Computed values

Task: estimate the r²SCAN result for Fe6Ge4KLi2 (space group P6/mmm, No. 191).
Answer: cell volume V 204.6 Å³ and number of formula units Z 1

Q: What does r²SCAN give for KP3Zn4 (space group R-3m, No. 166)?
A: The cell volume V (hexagonal axes) is 477.6 Å³ and the number of formula units Z is 3.

Q: What does PET-OMAD-S (machine-learned potential) give for Al2GaInO6 (space group R3, No. 146)?
A: The cell volume V (hexagonal axes) is 294.7 Å³ and the number of formula units Z is 3.

Q: What does SevenNet-l3i5 (machine-learned potential) give for PtSe (space group Fm-3m, No. 225)?
A: The cell volume V is 149.3 Å³, the number of formula units Z is 4 and the volume per atom is 18.67 Å³.

Q: What does rMS-RPBEl give for Pd2Au7 (space group P-31m)?
A: The cell volume V (Z = 1) is 149.0 Å³.

Q: What does SevenNet-0 (machine-learned potential) give for AgO4PZn (space group I-4, No. 82)?
A: The cell volume V (14 atoms) is 200.4 Å³.

Task: estimate the r²SCAN result for La3AsO6 (space group Cmc21).
Answer: cell volume V (40 atoms) 679.2 Å³ and volume per atom 16.98 Å³

Q: What does HSE06+D3 give for C10H17 (space group P-1, No. 2)?
A: The cell volume V is 418.0 Å³, the number of atoms in the cell is 54 and the volume per atom is 7.740 Å³.